First-principles data

## hafnium nickel arsenide (Hf2NiAs) (P2_1/m), (111) surface, spin-restricted
r²SCAN results
surface energy per unit area: 1.65 J/m^2

## Ag2GeF7 (C2/c)
r²SCAN results
electron DOS mass m_de: 19 m₀
conduction-band effective DOS at 300 K: 2.1e+21 per cm³
ΔE to next CB (same spin): 2.94 eV
effective mass of holes: 38 m₀
hole DOS mass m_dh: 14 m₀
effective valence band density of states (300 K): 1.3e+21 per cm³

## Li2Si2O5 (Ccc2)
r²SCAN results
m_h* along b: 4.3 m₀
hole effective mass along c: 6.9 m₀
hole eff. mass (a direction): 15 m₀

## intermetallic BaCaPd4In2 (P-6m2)
r²SCAN results
G-modulus: 24.0 GPa
Young modulus: 62.6 GPa
Poisson's ratio σ: 0.30
mass per unit volume: 7.41 g/cm³
incompressibility K: 48.6 GPa
elastic anisotropy index Aᵁ: 0.72

## CrGeSe3 (R-3)
HSE06 results
electronic contribution to the dielectric constant: 8.86
n: 2.98
n_max − n_min: 0.798
below-bandgap Fresnel reflectance: 0.247
electronic contribution to the polarizability: 19.4 Å³ per formula unit

## BiThTe (P4/nmm)
r2SCAN+rVV10 results
G-modulus: 31.7 GPa
Young modulus: 83.1 GPa
Poisson's ratio σ: 0.31
mass per unit volume: 10.1 g/cm³
incompressibility K: 72.8 GPa
elastic anisotropy index Aᵁ: 1.0

## titanite-type CaGe2O5 (C2/c), biaxial ε_∥ = -1.2%, (100) plane
PET-OMat-S+D3(BJ) (machine-learned potential) results
E_strained − E_unstrained: 3.282 meV/atom
average in-plane stress (tensile positive): -3.852 GPa

## BaAg2SiTe2Se2 (C2)
r2SCAN+rVV10 shifted to the HSE06 gap results
theoretical absorption onset relative to the band gap: 1.19 eV
lowest photon energy with direct absorption coefficient α_dir ≥ 10 μm⁻¹: 2.82 eV
589 nm absorption coefficient due to k-conserving transitions: 1.3 per μm
theoretical maximum power conversion efficiency of a 0.5 μm thick solar cell from direct absorption: 10.6 %

## SrGaF6 (R-3m)
r²SCAN results
electric field gradient (EFG) V_zz at strontium nuclei: 6.38 ×10²¹ V/m²
electric field gradient asymmetry η at the strontium nucleus: 0.00
magnitude of e²qQ/h at the Sr site: 47.1 MHz
max. NQR freq. (Sr): 7.85 MHz
electric field gradient (EFG) V_zz at gallium nuclei: -1.87 ×10²¹ V/m²
electric field gradient asymmetry η at the gallium nucleus: 0.00

## strontium gallium sulfide (SrGa2S4) (Cccm), (011) surface
r2SCAN+rVV10 results
surface energy per unit area: 0.41 J/m^2

## 2H-ScCuO2
LDA+U results
⟨ε_∞⟩: 5.301
mean long-wavelength refractive index: 2.302
refractive index difference n_e − n_o: -0.113

## intermetallic LaNiIrAl5 (Imm2)
r²SCAN results
magnitude of e²qQ/h at the Ni site: 6.96 MHz
max. NQR freq. (Ni): 3.98 MHz

## strontium gold gallium nitride (Sr2AuGaN) (P2_1/m)
r²SCAN results
real relative permittivity (n² − k²) at 633 nm: 1.6
imaginary dielectric function ε_2(633 nm): 4.6

## Sr5Co2F16 (Ccce)
r2SCAN+U results
maximum spin moment within an atomic sphere: 3.15 μ_B
energy of the most stable non-altermagnetic spin configuration with respect to the most stable altermagnetic one: -0.6 meV per magnetic atom

## intermetallic Ti2AuSn (I4/mmm)
r²SCAN results
density of states at the Fermi level: 0.24 per eV per atom

## Li3Al(BO3)2 (P-1), 300 K
r²SCAN results
κ_L along a in a single 100 nm grain: 5.2 W m⁻¹ K⁻¹
intragrain lattice thermal conductivity along b for a grain size of 100 nm: 2.6 W m⁻¹ K⁻¹
lattice thermal conductivity along the c axis within a single 100 nm grain: 3.3 W m⁻¹ K⁻¹

## intermetallic LiHg3 (P6_3/mmc), (10-10) surface, outermost layer 2 Hg, subsurface LiHg
r²SCAN results
work function: 4.05 eV

## silver gold germanide (Ag2Au8Ge) (P4/mmm)
r²SCAN results
plasma frequency ω_p: 7.16 eV
rms Fermi velocity ⟨v_F²⟩^(1/2): 10.6 ×10⁵ m/s
product of resistivity and mean free path: 10.5 ×10⁻¹⁶ Ω m²
minimum plasma energy ħω_p: 7.00 eV
Drude plasma energy (maximum over directions): 7.25 eV
ρ_0λ along the best axis: 10.2 ×10⁻¹⁶ Ω m²

## intermetallic Hf3ZrIr12 (P4/mmm)
r²SCAN results
density of states at the Fermi level with spin-orbit coupling: 0.67 per eV per atom
spin-orbit-corrected cohesive energy E_coh: 7.10 eV per atom

## Li5AlO4 (Pbca)
r²SCAN results
electron occupation of the 3p subshell per aluminum atom: 0.8
mean energy of the filled aluminum 3p states measured from the valence band edge: -2.38 eV
electron occupation of the 2p subshell per oxygen atom: 5.4
mean energy of the filled oxygen 2p states measured from the valence band edge: -1.27 eV

## KHgSbS3 (C2/c)
Boltzmann equation in r2SCAN results
relative coherence contribution to the lattice thermal conductivity at 300 K (BTE, r2SCAN): 28.42 %
anisotropy factor κ_lat(max)/κ_lat(min) at T = 300 K from the BTE with the r2SCAN meta-GGA: 2.18
minimum over directions of the lattice thermal conductivity κ_l at 300 K from r2SCAN Boltzmann transport: 0.30 W m⁻¹ K⁻¹
r2SCAN Boltzmann-equation mean phonon linewidth relative to frequency at 300 K: 5.80 %
κ_l,avg at T = 300 K (r²SCAN): 0.528 W m⁻¹ K⁻¹

## intermetallic YTaRu2 (P4/mmm)
r²SCAN results
bulk elastic modulus: 175 GPa

## tungsten molybdenum selenide (W7MoSe16) (P-6m2), fluorine incorporated on the selenium sublattice (FSe), crystallographic site 6n, (x, y, z) = (0.5, 0.5, 0.37)
r2SCAN+rVV10 with HSE06 band edges results
ZPL energy for electron capture by the +1 charge state: 0.89 eV
d_FC (electron capture, initial charge state +1): 0.32 eV
average vibrational quantum for electron capture by a centre of charge +1: 28 meV
lower-bound Huang-Rhys factor for capture of an electron by the defect with charge +1: 11.5
classical electron capture barrier for charge state +1: 0.25 eV
peak emission energy E_em for electron capture at charge +1 (if radiative): 0.57 eV

## SbIn3S4Te2 (Cm)
PBEsol results
formation enthalpy: -0.32 eV per atom

## La6IrP2Se3 (C2/m)
r2SCAN+rVV10 results
reflection dip wavelength λ_dip: 740 nm
reflectivity at the dip wavelength: 14 %

## LaAg3Zn2 (P6/mmm), neutral La-on-Ag antisite, 36-atom cell
r²SCAN results
average outward relaxation of the first-neighbor shell around the defect: 0.161 angstrom
largest atomic shift in the host crystal: 0.469 angstrom

## cesium lithium bismuth bromide (CsLi2BiBr6) (R-3), biaxial ε_∥ = -0.5%, (10-10) plane
PBEsol results
softest optical mode frequency at q = 0 (negative if unstable): 31.55 1/cm
⟨ε_∞⟩: 3.355
mean long-wavelength refractive index: 1.832

## intermetallic V3Cr (R-3m)
r²SCAN results
ε_2^inter(0.5 eV): 77
ε_2^inter(0.75 eV): 65
ε_2^inter(1 eV): 64
ε_2^inter(1.25 eV): 43
ε_2^inter(1.5 eV): 26
ε_2^inter(2 eV): 28

## UI3Br (Cmcm)
r2SCAN+rVV10 results
magnetization M: 0.00 Bohr magnetons per atom

## AgVTeO5 (P2_1/c)
r²SCAN results
G-modulus: 18.5 GPa
Young modulus: 49.0 GPa
Poisson's ratio σ: 0.32
mass per unit volume: 5.47 g/cm³
incompressibility K: 41.5 GPa
elastic anisotropy index Aᵁ: 1.1

## Nd3Ru4Ge13 (Pm-3n)
r²SCAN results
remark: 4f moments left out
magnetization M: 0.00 Bohr magnetons per atom

## CsRbK2ZnAs2 (R3m)
r²SCAN results
remark: without LO-TO splitting
highest optical phonon frequency at Γ: 330 1/cm